First-principles data

r²SCAN predicts that a complex of zirconium-site magnesium and zirconium-site magnesium (Mg(Zr)–Mg(Zr)) in monoclinic zirconia (remark: the host may rearrange around Mg_Zr–Mg_Zr(-1)) has a pairing energy (Mg(Zr)′ + Mg(Zr)× → (Mg(Zr)-Mg(Zr))′, positive = bound) of 1.06 eV.